First-principles data

## Hf3Si (#82)
DFT-HSE06 results
unit cell volume (Z = 8): 642.7 Å³
volume per atom: 20.08 Å³

## CdZnS2 (P3m1)
DFT-PBEsol results
cell volume: 87.56 Å³
number of formula units Z: 1

## InGaS3 (#160)
r2SCAN+D3(BJ) results
unit cell volume (hexagonal axes): 307.5 Å³
number of formula units Z: 3

## PbWF6 (Fm-3m)
DFT-PBEsol results
conventional cell volume (32 atoms): 685.6 Å³